Q: What does r2SCAN meta-GGA give for titanium dioxide-II (strained +3.6% in shear between [001] and [100])?
A: The avg. NN distance r_NN is 1.871 angstrom, the min. O–1NN distance is 1.861 angstrom and the longest O–X distance (X = first-shell neighbor) is 2.113 angstrom.

Q: What does r2SCAN meta-GGA give for Ni6In5Sn in R32, #155 (strained +1.5% in shear between [0001] and [1-100])?
A: The avg. NN distance r_NN is 2.555 angstrom, the min. Sn–1NN distance is 2.569 angstrom and the longest Sn–X distance (X = first-shell neighbor) is 2.596 angstrom.

Task: estimate the r2SCAN meta-GGA result for RuIr3(10-10) surface in P63/mmc, #194 (9.4-Å-thick slab).
Answer: avg. NN distance r_NN 2.635 angstrom, film thickness measured between the outermost atomic centers 7.546 angstrom and shortest interatomic distance 2.610 angstrom

Q: What does DFT (PBEsol) give for LaMnRuP2(100) surface in I-4m2, #119 (4.0-Å-thick slab)?
A: The avg. NN distance r_NN is 2.375 angstrom, the film thickness measured between the outermost atomic centers is 2.549 angstrom and the shortest interatomic distance is 2.257 angstrom.

Q: What does r2SCAN meta-GGA give for ZrTiSi4 in P-1 (+1.5% shear strain between [100] and [010])?
A: The avg. NN distance r_NN is 2.506 angstrom, the min. Si–1NN distance is 2.379 angstrom and the longest Si–X distance (X = first-shell neighbor) is 2.928 angstrom.

Q: What does DFT (PBEsol) give for Ti5CuAl4(101) surface in P4/mmm, #123 (8.3-Å-thick slab)?
A: The avg. NN distance r_NN is 2.687 angstrom, the film thickness measured between the outermost atomic centers is 7.507 angstrom and the shortest interatomic distance is 2.599 angstrom.

Q: What does r2SCAN meta-GGA give for the (100) surface of RuB2 in Pmmn (8.6 Å film)?
A: The avg. NN distance r_NN is 1.886 angstrom, the film thickness measured between the outermost atomic centers is 7.002 angstrom and the shortest interatomic distance is 1.708 angstrom.

Task: estimate the HSE06 hybrid DFT result for the (11-20) surface of MgCd4Se2Te3 in R3m (6.7 Å film).
Answer: avg. NN distance r_NN 2.688 angstrom, film thickness measured between the outermost atomic centers 5.067 angstrom and shortest interatomic distance 2.589 angstrom

Q: What does DFT (PBEsol) give for CaPbP2O8 in C2/c, #15 (at the lattice parameters of CaGeP2O8)?
A: The avg. NN distance r_NN is 1.639 angstrom and the average Pb-site bond length (6 nearest neighbors) is 2.125 angstrom.

Task: estimate the HSE06 hybrid DFT result for Ca3ScNSb2 in Immm, #71 ([010] axis strained by +1%, remaining dimensions unchanged).
Answer: avg. NN distance r_NN 2.616 angstrom, min. Ca–1NN distance 2.382 angstrom and longest Ca–X distance (X = first-shell neighbor) 2.574 angstrom

Task: estimate the HSE06+D3 result for Sb2Se2Te in R-3m, #166 (strained +1.5% in shear between [11-20] and [0001]).
Answer: avg. NN distance r_NN 2.850 angstrom, min. Se–1NN distance 2.783 angstrom and longest Se–X distance (X = first-shell neighbor) 2.789 angstrom

Q: What does r2SCAN meta-GGA give for BaCa2Ag3O6 in C2/m, #12 (at the lattice parameters of BaSr2Ag3O6)?
A: The avg. NN distance r_NN is 2.219 angstrom and the average Ca-site bond length (8 nearest neighbors) is 2.698 angstrom.

Q: What does DFT (PBEsol) give for CrFe5Al4 in P4/mmm, #123 ([001] axis strained by +2.25%, remaining dimensions unchanged)?
A: The avg. NN distance r_NN is 2.445 angstrom, the min. Al–1NN distance is 2.460 angstrom and the longest Al–X distance (X = first-shell neighbor) is 2.915 angstrom.

Task: estimate the r2SCAN meta-GGA result for Co2AlSi2 in P-3m1, #164 (strained +1.12% in shear between [1-100] and [11-20]).
Answer: avg. NN distance r_NN 2.268 angstrom, min. Co–1NN distance 2.246 angstrom and longest Co–X distance (X = first-shell neighbor) 2.705 angstrom

Q: What does DFT (PBEsol) give for SnHfS2Se2 in C2, #5 (at the lattice parameters of SnPtS2Se2)?
A: The avg. NN distance r_NN is 2.499 angstrom and the average Hf-site bond length (4 nearest neighbors) is 2.470 angstrom.

Q: What does DFT (PBEsol) give for MnPtCuAl in F-43m (spins up-up-down-down)?
A: The avg. NN distance r_NN is 2.596 angstrom.